Calculated properties

Compound	Space group	Theory	Result
Al2 Ca1 O5 Sr1	Cm	rigid-ion Morse (force field)	volume of the unit cell 428.2 Å³; number of formula units Z 4
alpha-GeTe	R3m	r2SCAN meta-GGA	volume of the unit cell (hexagonal axes, Z = 3) 167.9 Å³; volume per atom 27.98 Å³
Ag3 Ga1 O5 Sn1	C2/m	r²SCAN+rVV10	volume of the unit cell 534.0 Å³; number of formula units Z 4
Fe3VS4	P63mc	r²SCAN+rVV10	volume of the unit cell (16 atoms) 236.0 Å³; volume per atom 14.75 Å³